With r2SCAN, we obtain for Pd₉MnV₂ [P4/mmm] a quadrupole coupling size (Mn) of 4.87 MHz and a highest NQR line (Mn) of 1.46 MHz.
Calculations on Bi₃Pd₁₂Sc [P4/mmm] with r2SCAN yield a mean interband ε2 from 800 to 2500 nm of 40.
Calculations on Ba₂Cm(BO₃)₂Cl [P2₁/m] with r2SCAN yield a mean electron effective mass of 0.72 electron masses.
Calculations on CsCaN₃O₆ [R3] with r2SCAN yield a shear modulus of 14.1 GPa, a Young's modulus of 36.4 GPa, a Poisson ratio of 0.29, a density of 3.06 g/cm³, a hydrostatic bulk modulus of 29.0 GPa and a universal anisotropy index of 0.92.
Calculations on the (001) surface of BeZnGe2As4 [I-4] (ending in half a plane of ZnGe over 2 As, from the bulk band edges) with HSE06 yield a surface ionization energy of 4.6 eV.
With r2SCAN, we obtain for a Zn_Ag center in GaAgLa₆ [C2/m] (substitution level 1/4) (remark: doubtful: it relaxed to a cell whose proportions differ from the given one's by over 8%) a substitution energy of -0.2 eV.
With r²SCAN+rVV10 with HSE06 band edges, we obtain for the Ta₂O₅(100) (B-type pentoxide type)/TiN(001) interface an electron barrier of 0.43 eV.
Calculations on AlIn₃O₆ [R3̄] (temperature: 300, mass of: Al, mass: 127.6) with Boltzmann equation in r²SCAN, with Al's mass set to 127.6 yield a mean lattice thermal conductivity at 300 K by the Boltzmann equation in r2SCAN, with one element's mass changed of 12.01 W/(m K), a lattice thermal conductivity in its best direction at 300 K by the Boltzmann equation in r2SCAN, with one element's mass changed of 12.61 W/(m K), a lattice thermal conductivity in its worst direction at 300 K by the Boltzmann equation in r2SCAN, with one element's mass changed of 10.80 W/(m K), a ratio of the best direction's lattice thermal conductivity to the worst's at 300 K by the Boltzmann equation in r2SCAN, with one element's mass changed of 1.17, a mean lattice thermal conductivity with one isotope of each element at 300 K by the Boltzmann equation in r2SCAN, with one element's mass changed of 12.01 W/(m K) and a mean width of the phonons, as a share of their frequency, at 300 K by the Boltzmann equation in r2SCAN, with one element's mass changed of 1.86 %.